DFT results

compound; symmetry; method; remark; total magnetic moment per formula unit [μB]
Eu3Os2O10; C2/m; DFT-r2SCAN; -; 19.00
RuRh4Ni5; P3m1; DFT-r2SCAN; another spin order may be lower; 5.50
Ti2InC MAX phase; -; DFT-r2SCAN; -; 0.00
VBi3; Cmce; r2SCAN+rVV10; -; 0.00
TiBH; R-3m; DFT-PBEsol; -; 0.00
Li2VCoS4; C2/m; DFT-PBEsol; another spin order may be lower; 1.96
TlSnS3; P-1; DFT-r2SCAN; -; 0.00
CsGe4Nb16Te16; P4/m; r2SCAN+rVV10; -; 0.00